Computed values

When CdZnSSe [R3m, no. 160] is calculated with PBE+D3(BJ), the unit cell volume (hexagonal axes) is 285.8 Å³ and the number of atoms in the cell is 12.
We ran PET-OMAD-S (machine-learned potential) on GeSc2Se2Te2 [R-3m] and found that its unit cell volume (hexagonal axes) is 576.9 Å³, its number of atoms in the cell is 21 and its volume per atom is 27.47 Å³.